formula  space group  system  functional  remark  result
tetragonal Cs3SeO4F  I4/mcm  -  PBEsol  doubtful  harmonic average of the effective mass of holes over crystal directions 3.119 m_0
monoclinic Pb2Sn2S3Se  Cm  -  HSE06  -  harmonic average of the effective mass of holes over crystal directions 0.128 m_0
triclinic C2Cl16Si6  P-1  -  GAM  doubtful  harmonic average of the effective mass of holes over crystal directions 7.093 m_0
tetragonal MoBaSe4  I4_1/a  -  PBEsol  -  harmonic average of the effective mass of holes over crystal directions 0.794 m_0
C20H19NO4  P-1  -  TASK  doubtful  harmonic average of the effective mass of holes over crystal directions 5.179 m_0
ZrTiFe2Ir2Al2  P-4m2  -  revTPSS  -  harmonic average of the effective mass of holes over crystal directions 0.286 m_0
monoclinic HgMg3O2S2  C2  -  TPSS  doubtful  harmonic average of the effective mass of holes over crystal directions 3.332 m_0
tetragonal CuPN2  I-42d  -  GLLB-SC  -  harmonic average of the effective mass of holes over crystal directions 1.643 m_0
monoclinic Zn3MgPb2S6  Pm  on the lattice of Cd2MgZn3S6  r2SCAN  -  harmonic average of the effective mass of holes over crystal directions 0.583 m_0
monoclinic Li3AsSSe3  Cm  -  r2SCAN  -  harmonic average of the effective mass of holes over crystal directions 1.003 m_0
rhombohedral Mg3Hg2S4Se  R3m  -  EV93  -  harmonic average of the effective mass of holes over crystal directions 0.442 m_0
orthorhombic Ca4NBiTe  Cmcm  -  SOGGA11  -  harmonic average of the effective mass of holes over crystal directions 0.267 m_0
rhombohedral Ag3LiNaKP2  R3m  -  PBEsol  -  harmonic average of the effective mass of holes over crystal directions 0.197 m_0; median ħω of optical transitions 2.121 eV
C12H4I4Te2S4  P-1  -  rVV10  doubtful  harmonic average of the effective mass of holes over crystal directions 1.063 m_0
tetragonal Pb3SiO5  I4/mcm  -  PBEsol  -  harmonic average of the effective mass of holes over crystal directions 0.674 m_0
monoclinic GaAlIn2Se4  C2  -  r2SCAN  -  harmonic average of the effective mass of holes over crystal directions 0.707 m_0
Y6MoO12  R-3  -  r2SCAN  -  harmonic average of the effective mass of holes over crystal directions 2.182 m_0
HfTiS4  C2/c  -  r²SCAN+rVV10  -  harmonic average of the effective mass of holes over crystal directions 0.647 m_0
tetragonal Al4InN4Sb  I-4  -  PBEsol  doubtful  harmonic average of the effective mass of holes over crystal directions 1.491 m_0
triclinic TiTeSe4O12  P-1  -  mBEEF  doubtful  harmonic average of the effective mass of holes over crystal directions 1.463 m_0
orthorhombic CdSrH4F8  F222  -  HSE06  doubtful  harmonic average of the effective mass of holes over crystal directions 2.809 m_0
orthorhombic Cd4SSe3  Pmm2  on the lattice of Hg4SSe3  r2SCAN  -  harmonic average of the effective mass of holes over crystal directions 0.273 m_0
triclinic Pb3SnBa2O6  P1  -  PBEsol  -  harmonic average of the effective mass of holes over crystal directions 0.657 m_0; Hill shear modulus 17.14 GPa; aggregate Young's modulus Y (VRH) 44.49 GPa; maximum phonon frequency at Γ (simulation cell) 535.5 cm-1; E_mix (ref. BaSn2O3 and BaPb2O3, both C2/c) -3.960 meV atom⁻¹; VRH Poisson's ratio 0.298
rhombohedral BiInK2I6  R-3  -  PBEsol  -  harmonic average of the effective mass of holes over crystal directions 0.144 m_0